Computed values

Zr2LaKO6 [No. 38] was studied in WC, where its volume of the conventional unit cell (Z = 2) equals 280.8 Å³.
Within r²SCAN, AuNi2MnN [No. 123] is found to have a volume of the conventional unit cell (5 atoms) of 58.09 Å³.
Cd2GeSe4 [No. 82] was studied in PBEsol, where its volume of the conventional unit cell equals 363.5 Å³, its number of atoms in the cell equals 14 and its volume per atom equals 25.97 Å³.
GeSi3O8 [No. 149] was studied in SevenNet-l3i5 (machine-learned potential), where its volume of the conventional unit cell equals 400.6 Å³ and its number of formula units Z equals 2.
Mo3Cr3Si2 [No. 148] was studied in CHGNet 0.3.0 (machine-learned potential), where its volume of the conventional unit cell (hexagonal axes, Z = 6) equals 643.4 Å³.
ZnMg2O3 [No. 12] was studied in rigid-ion Morse (force field), where its volume of the conventional unit cell equals 224.8 Å³ and its number of formula units Z equals 4.
Bi2MgO6 [No. 65] was studied in PBEsol, where its volume of the conventional unit cell (Z = 4) equals 467.4 Å³ and its volume per atom equals 12.98 Å³.
Within r²SCAN, AlZr2B [No. 166] is found to have a volume of the conventional unit cell (hexagonal axes) of 220.2 Å³ and a number of formula units Z of 3.
NH4Sn(C2O4)F [No. 14] was studied in r2SCAN+rVV10, where its volume of the conventional unit cell equals 548.6 Å³, its number of atoms in the cell equals 52 and its volume per atom equals 10.55 Å³.
Within r²SCAN, In2RhY [No. 63] is found to have a volume of the conventional unit cell of 346.2 Å³ and a number of atoms in the cell of 16.
antifluorite dilithium oxide was studied in r2SCAN+rVV10, where its volume of the conventional unit cell (12 atoms) equals 94.92 Å³.
MoSiP [C2/m] was studied in r²SCAN, where its volume of the conventional unit cell (12 atoms) equals 181.7 Å³.
Within HSEsol, Ni3Zn3Ga2 [Pmmm] is found to have a volume of the conventional unit cell (8 atoms) of 97.40 Å³.
Within PBEsol, HfRu2B2 [I4/mmm] is found to have a volume of the conventional unit cell of 118.5 Å³ and a number of formula units Z of 2.
Ga3Ni2 [No. 164] was studied in r²SCAN, where its volume of the conventional unit cell equals 67.95 Å³ and its number of formula units Z equals 1.
SnSi3O8 [No. 47] was studied in PBE, where its volume of the conventional unit cell (12 atoms) equals 110.8 Å³.